DFT results

- gallium aluminum phosphide (GaAl2P3) (space group No. 156): LDA unit cell volume (Z = 2) 241.9 Å³, volume per atom 20.16 Å³
- Y3CuSi2Al3 (space group No. 189): MS0 unit cell volume (9 atoms) 172.3 Å³
- K2NaIrF6 (space group Fm-3m): r2SCAN unit cell volume (Z = 4) 588.0 Å³
- TiMoS4 (space group P-6m2): GFN1-xTB (tight binding) (remark: doubtful: it relaxed to a cell whose proportions differ from the given one's by over 8%) unit cell volume 105.7 Å³, number of atoms in the cell 6, volume per atom 17.62 Å³
- InGa2BN4 (space group No. 156): PET-OMat-S (machine-learned potential) unit cell volume 90.65 Å³, number of atoms in the cell 8
- MoNi7 (space group Fm-3m): EAM (force field) unit cell volume (32 atoms) 364.6 Å³
- C28H32CdO9 (space group No. 5): HSE06+D3 unit cell volume 1291 Å³, number of atoms in the cell 140, volume per atom 9.223 Å³
- LuAsO4 (space group No. 141): PET-OMAD-S (machine-learned potential) unit cell volume 313.3 Å³, number of formula units Z 4
- intermetallic AgCoCu2Al6 (space group No. 156): PBEsol unit cell volume 148.6 Å³, number of formula units Z 1
- titanium aluminum boride (Ti3AlB4) (space group No. 187): PBEsol unit cell volume 84.40 Å³, number of formula units Z 1
- titanium niobium antimonide (Ti3Nb2Sb) (space group No. 165): r2SCAN unit cell volume (Z = 4) 431.5 Å³, volume per atom 17.98 Å³
- Al4N3P (space group No. 156): r2SCAN unit cell volume 99.78 Å³, number of formula units Z 1, volume per atom 12.47 Å³